Simulation summary

formula  symmetry  system  functional  result
PbAs<sub>2</sub>O<sub>6</sub>  P-31m  electrons as charge carriers  HSE06 + SOC  absolute Seebeck coefficient S(T = 900 K) at doping level N = 1e+18 cm⁻³ -512 uV/K; absolute Seebeck coefficient S(T = 900 K) at doping level N = 1e+19 cm⁻³ -316 uV/K; absolute Seebeck coefficient S(T = 900 K) at doping level N = 1e+20 cm⁻³ -140 uV/K
Hf<sub>2</sub>AlSi  Amm2  -  r²SCAN  density of states at the Fermi energy including spin-orbit interaction 0.48 per eV per atom; cohesive energy E<sub>c</sub> including the spin-orbit interaction 5.74 eV atom⁻¹
LaHBrF  R-3m  -  r²SCAN+rVV10  formation energy relative to the convex hull 19 meV atom⁻¹; E<sub>coh</sub> 4.77 eV atom⁻¹; volumetric mass density 5.20 g/cm³
CsPbBeCl<sub>5</sub>  C2/c  -  r²SCAN+rVV10  formation energy relative to the convex hull 90 meV atom⁻¹; E<sub>coh</sub> 3.53 eV atom⁻¹; volumetric mass density 3.57 g/cm³; ΔH<sub>f</sub> (incl. SOC) -1.700 eV atom⁻¹
PbInBr<sub>2</sub>F  Pmmn  -  r²SCAN+rVV10 shifted to the HSE06 gap  E<sub>onset</sub> (direct absorption, α = 1/μm) 3.09 eV; calculated excess of the optical onset over the energy gap 0.09 eV; E<sub>onset</sub> (direct absorption, α = 10/μm) 3.55 eV; optical absorption coefficient for vertical transitions at a wavelength of 589 nm 0.00 per μm; ideal PCE at 0.5 μm absorber thickness (direct transitions only) 3.4 %
Ba<sub>2</sub>CaMg<sub>3</sub>  P4/mmm  -  r²SCAN  unsigned quadrupole coupling constant (QCC) of Ca 1.06 MHz; highest ν<sub>NQR</sub>(Ca) 0.227 MHz
Ti<sub>4</sub>CuInC<sub>2</sub>  P-6m2  -  r²SCAN  unsigned quadrupole coupling constant (QCC) of In 426 MHz; highest ν<sub>NQR</sub>(In) 71.0 MHz; C-site V<sub>zz</sub> 0.20 ×10²¹ V/m²; η of the EFG at C 0.00
Tl<sub>2</sub>AgNpS<sub>4</sub>  P2/m  -  r²SCAN  net magnetization 0.00 Bohr magnetons per atom
Cu<sub>2</sub>ZnSiSeS<sub>3</sub>  Pc  -  r²SCAN+rVV10  ΔH<sub>f</sub> -0.62 eV atom⁻¹
HfSi on InP(110)  -  -  r²SCAN  interfacial energy per unit area (γ<sub>int</sub>) 0.80 J/m²
Ti<sub>2</sub>Mn<sub>3</sub>CoGa<sub>2</sub>  Pn-3m  double counting: fixed, bands: r2scan, kelvin: 600  r²SCAN+DMFT at 600 K with a fixed double counting, paramagnetic  E<sub>g</sub> (DMFT, paramagnetic) 0.0 eV; largest screened local moment along one axis from paramagnetic DMFT 1.36 Bohr magnetons; largest DMFT instantaneous on-site magnetic moment (z component) 2.35 Bohr magnetons
Ca<sub>2</sub>TeBrCl  R3m  -  HSE06+D3  net magnetization 0.00 Bohr magnetons per atom
Ca<sub>2</sub>GaAl<sub>3</sub>  R-3m  -  r²SCAN  unscreened intraband plasma energy 6.08 eV; lowest principal unscreened plasma frequency 5.99 eV; lowest plasmon excitation energy 13.26 eV; plasmonic figure of merit −ε′/ε″ at 633 nm 0.53; opaque-surface solar absorptance α<sub>sol</sub> 33 %; daylight transmission at 10 nm thickness 31 %
Y<sub>5</sub>Rh<sub>4</sub>Zn  P4/mmm  -  r²SCAN  Y-4d N(E<sub>F</sub>) per eV per Y atom 0.43; Rh-4d N(E<sub>F</sub>) per eV per Rh atom 0.36; Zn-3d N(E<sub>F</sub>) per eV per Zn atom 0.011
Ti5In2Si2  Cmce  -  r²SCAN  ΔH<sub>f</sub> -0.49 eV atom⁻¹
La3Y2Sn3  P63/mcm  -  r²SCAN  Sn-site V<sub>zz</sub> 8.82 ×10²¹ V/m²; η of the EFG at Sn 0.77